DFT results

PET-OMAD-S (machine-learned potential) gives rhombohedral Sr4GeSn (R-3m, rhombohedral) a conventional cell volume (hexagonal axes) of 693.9 Å³ and a number of atoms in the cell of 18.

r2SCAN predicts that chalcopyrite ZnSiAs2 (I-42d, tetragonal) has a cell volume V (Z = 4) of 343.4 Å³ and a volume per atom of 21.47 Å³.

SevenNet-0 (machine-learned potential) predicts that monoclinic ScAg3As2O8 (C2/m, monoclinic) has a unit-cell volume of 391.9 Å³ and a number of atoms in the cell of 28.

r2SCAN gives PrCu2B2 (Fmmm) a unit cell volume (Z = 4) of 253.4 Å³ and a volume per atom of 12.67 Å³.